Calculated properties

When GeHCl2F [P21/c] is calculated with r²SCAN+D4, the cell volume is 426.2 Å³ and the number of atoms in the cell is 20.

We ran DFT (LDA) on hexagonal As₂BaMg [P6̄m2] and found that its cell volume (Z = 1) is 107.0 Å³.

When orthorhombic Ni₃Pd₂ [Immm] is calculated with DFT-PBEsol, the cell volume (Z = 2) is 122.6 Å³ and the volume per atom is 12.26 Å³.

When orthorhombic CaPdSn₆ [Amm2] is calculated with DFT (r2SCAN), the cell volume is 413.0 Å³ and the number of formula units Z is 2.

When Co3IrPt4Si4 [I-42m] is calculated with SOGGA11, the cell volume is 323.9 Å³ and the number of formula units Z is 2.

We ran PET-MAD-S 1.6 (machine-learned potential) on tetragonal GaIn₃Te₄ [I422] and found that its cell volume is 514.7 Å³ and its number of formula units Z is 2.

When Nb2Mo5 [I4/mmm] is calculated with DFT-PBEsol, the cell volume is 222.5 Å³ and the number of formula units Z is 2.

When tetragonal Nb₂S₅ [I4/mmm] is calculated with DFT-PBEsol, the cell volume (Z = 2) is 469.4 Å³.